compound & space group & functional & unit-cell volume (16 atoms) [Å³] \\
\hline
monoclinic CdIn$_{2}$SiAsP$_{3}$ & Cm, No. 8 & r2SCAN+rVV10 & 381.4 \\